Calculated properties

Formula & Space group & Theory & Reflectivity for light of wavelength 450 nm [%] & Reflectivity for light of wavelength 550 nm [%] & Reflectivity for light of wavelength 633 nm [%] & Reflectivity for light of wavelength 650 nm [%] \\
\hline
BaCu$_{10}$La & Pmmm, no. 47 & DFT (r2SCAN) & 48 & 51 & 60 & 63 \\
Ba2LaS3 & P-3m1 & r2SCAN+rVV10 & 11 & 5 & 10 & 11 \\
BaPSn & P4/nmm, no. 129 & r2SCAN+rVV10 & 26 & 35 & 40 & 39 \\
Ca$_2$Cu$_4$PSi$_3$ & P4mm, no. 99 & DFT (r2SCAN) & 40 & 38 & 40 & 39 \\
HfTa$_5$ & Cmmm, no. 65 & DFT (r2SCAN) & 38 & 40 & 63 & 67 \\
CuMnS$_2$ & I$\bar{4}$2d, no. 122 & DFT (r2SCAN) & 24 & 16 & 6 & 5 \\
Ga$_4$Pt$_3$RhY$_2$ & P$\bar{4}$m2, no. 115 & DFT (r2SCAN) & 49 & 53 & 55 & 55 \\
Cu$_2$Ga$_4$NiY & R$\bar{3}$m, no. 166 & DFT (r2SCAN) & 53 & 52 & 48 & 48 \\
CoHf$_3$Ni$_2$ & P4/mmm, no. 123 & DFT (r2SCAN) & 42 & 43 & 43 & 44 \\
Sb2Se & P-3m1 & r2SCAN+rVV10 & 63 & 61 & 60 & 60 \\
AuLaNi & P2$_1$/c, no. 14 & DFT (r2SCAN) & 53 & 54 & 55 & 55 \\
Hf$_2$NiS$_4$ & Fd$\bar{3}$m, no. 227 & DFT (r2SCAN) & 27 & 28 & 41 & 44 \\
Ag$_2$Al$_7$Zr$_3$ & R$\bar{3}$m, no. 166 & DFT (r2SCAN) & 54 & 55 & 52 & 53 \\
B$_2$Ir$_2$LaN & I4/mmm, no. 139 & DFT (r2SCAN) & 46 & 42 & 43 & 43 \\
Al$_3$Ca$_2$Ni$_2$ & C2/m, no. 12 & DFT (r2SCAN) & 48 & 50 & 52 & 53 \\
Cu2Au2Ge & C2/m & DFT (r2SCAN) & 57 & 62 & 65 & 67 \\
Os2B3 & P63/mmc & DFT (r2SCAN) & 43 & 37 & 36 & 37 \\
Ca$_3$Ni$_6$Sn$_5$ & Immm, no. 71 & DFT (r2SCAN) & 43 & 49 & 53 & 53 \\
PtV$_{11}$ & Immm, no. 71 & DFT (r2SCAN) & 54 & 55 & 59 & 60 \\
tetragonal radium cerium manganese oxide RaCeMn2O5 & P4/mmm & r2SCAN+U & 15 & 13 & 11 & 10 \\
Ge$_6$MgRh$_4$ & I$\bar{4}$2m, no. 121 & DFT (r2SCAN) & 46 & 49 & 45 & 45 \\
Y2Zn2Sn & Cmmm & DFT (r2SCAN) & 48 & 50 & 53 & 53 \\
TaNbInC & P-6m2 & DFT (r2SCAN) & 49 & 46 & 46 & 46 \\
Al$_2$Ca$_3$Cu$_6$ & Im$\bar{3}$m, no. 229 & DFT (r2SCAN) & 47 & 60 & 70 & 70 \\
BiGaO$_6$Pt & P$\bar{3}$1c, no. 163 & DFT (r2SCAN) & 21 & 18 & 18 & 19 \\
AgGeTm & P$\bar{6}$2m, no. 189 & DFT (r2SCAN) & 46 & 46 & 48 & 49 \\
Ag$_2$Al$_2$CaMg & P$\bar{3}$m1, no. 164 & DFT (r2SCAN) & 65 & 53 & 62 & 64 \\
Cu$_6$Ga$_5$Sr$_3$ & Immm, no. 71 & DFT (r2SCAN) & 50 & 61 & 62 & 63 \\
tetragonal praseodymium ruthenium silicide PrRu2Si2 & I4/mmm & DFT (r2SCAN) & 37 & 49 & 48 & 48 \\
BaNiP & Cmce, no. 64 & DFT (r2SCAN) & 35 & 40 & 47 & 47 \\
AuGa$_2$Mg$_5$ & Pbam, no. 55 & DFT (r2SCAN) & 79 & 80 & 79 & 79 \\
D022 Ni$_3$Ta & - & DFT (r2SCAN) & 59 & 56 & 54 & 53 \\